Simulation summary

With r2SCAN+rVV10, we obtain for orthorhombic BaCu2Te2 (Pnma, orthorhombic) (at 300 kelvin) a median mean free path of heat-carrying phonons of 2.5 nm, a median speed of heat-carrying phonons of 1.3 km s⁻¹ and a median τ of heat-carrying phonons of 2.0 ps.
With r2SCAN + SOC, we obtain for holes in trigonal AgScSe2 (P-3m1, trigonal) (remark: The undoped crystal's own electrons and holes change the coefficient by 10 μV/K or more up to 10¹⁸ per cm³ at 900 K, and the second set's often at heavier doping and lower temperature too. Those values hang on the gap, and on giving electrons and holes the same relaxation time. r2SCAN usually makes a gap too narrow. HSE06 gives these bands a gap of 1.38 eV) a thermoelectric power at 900 K and a carrier density of 1e+18 cm⁻³ of 482 uV/K, a thermoelectric power at 900 K and a carrier density of 1e+19 cm⁻³ of 430 uV/K, a thermoelectric power at 900 K and a carrier density of 1e+20 cm⁻³ of 274 uV/K and a thermoelectric power at 900 K and a carrier density of 1e+21 cm⁻³ of 154 uV/K.
Calculations on cubic Rh7In (Fm-3m, cubic) with r2SCAN+rVV10 yield a density of electronic states g(E) within roughly 0.4 eV on either side of the Fermi level of 1.004 states/eV per atom.
Calculations on a Sb atom occupying a Sn lattice site (Sb(Sn)) in chalcopyrite cadmium tin arsenide (under the most favorable growth conditions for the defect) with r2SCAN+rVV10 with HSE06 band edges yield a defect formation energy ΔHD,q (q = +1, EF = EV) of 0.20 eV and a defect formation energy ΔHD,q (q = 0, EF = EV) of 0.47 eV.
With DFT-r2SCAN, we obtain for TaRh2Zn (I4/mmm) a density of states at the Fermi level with spin-orbit coupling of 0.29 per eV per atom and a spin-orbit-corrected cohesive energy E_coh of 5.53 eV/atom.
Calculations on monoclinic KLiV2O6 (C2/c, monoclinic) with DFT-r2SCAN yield a size of the Li NMR quadrupolar coupling CQ of 0.098 MHz, a highest Li NQR frequency of 0.050 MHz, a Vzz at the V nucleus of -3.57 ×10²¹ V/m², an asymmetry parameter of the electric field gradient at V of 0.14, a size of the V NMR quadrupolar coupling CQ of 4.49 MHz and a highest V NQR frequency of 0.961 MHz.
With r2SCAN+rVV10, we obtain for Cs2Sc2UTe6 (C2/m) a hole eff. mass (a direction) of 0.38 m_e, a hole eff. mass (b direction) of 0.85 m_e and a hole effective mass perpendicular to the ab plane of 26 m_e.
Calculations on tetragonal SrLa2Zn (P4/mmm, tetragonal) with DFT-r2SCAN yield an ε″ (interband, 0.5 eV) of 52, an ε″ (interband, 0.75 eV) of 40, an ε″ (interband, 1 eV) of 37, an ε″ (interband, 1.25 eV) of 28, an ε″ (interband, 1.5 eV) of 23 and an ε″ (interband, 2 eV) of 12.
Calculations on monoclinic BaIn2Sn (P2_1/m, monoclinic) with DFT-r2SCAN yield a Vzz at the Ba nucleus of 1.99 ×10²¹ V/m², an asymmetry parameter of the electric field gradient at Ba of 0.70, a size of the Ba NMR quadrupolar coupling CQ of 11.3 MHz, a highest Ba NQR frequency of 6.11 MHz, a Vzz at the Sn nucleus of 4.62 ×10²¹ V/m² and an asymmetry parameter of the electric field gradient at Sn of 0.10.
Calculations on a (100)-oriented orthorhombic YPd3Au4 surface (Immm, orthorhombic) (4.0-Å-thick slab) with r2SCAN+SOC yield a vacuum work function of 4.48 eV.
Calculations on Ge in place of Ga at the interface of InAs on GaSb(001) (1.33×10¹⁴ per cm²) with DFT-HSE06 yield an energy for Ga-site substitution in the GaSb interior with respect to the main interfacial site of 0.02 eV, a site energy w.r.t. the main interface site (substituting for Ga, 4th GaSb atomic layer) of 0.02 eV and an energy change on moving the impurity from the main interface site to the Ga site in the second atomic layer of GaSb of 0.00 eV.
Calculations on trigonal RbLiSnCl6 (P312, trigonal) with DFT-PBEsol yield an arithmetic mean of the Voigt and Reuss shear moduli of 6.23 GPa, a VRH Young's modulus of 16.26 GPa, a c11 of 26.01 GPa, a c12 of 10.72 GPa and a c13 of 9.32 GPa.